Q: What does r²SCAN give for PbBe2ZnSe4 [Pm]?
A: The average of the 4 shortest interatomic distances from the Be site is 2.331 angstrom.